DFT results

Task: estimate the r2SCAN result for a random solid solution of CuIn₀.₂₅B₀.₇₅Se₂ [No. 122].
Answer: V/N 18.7 Å3/atom